[r2SCAN] PtMoNb₁₄ (space group #123): states at the Fermi level per eV per atom of its element (Nb 4d) = 0.77, states at the Fermi level per eV per atom of its element (Mo 4d) = 0.69, states at the Fermi level per eV per atom of its element (Pt 5d) = 0.18